First-principles data

[r2SCAN] PdPtAu (P3m1, trigonal): formation energy = 0.0 eV/atom